Formula & Functional & Unit-cell volume (Z = 4) [Å³] \\
\hline
cubic cesium hexaiodotitanate & r2SCAN+rVV10 & 1490 \\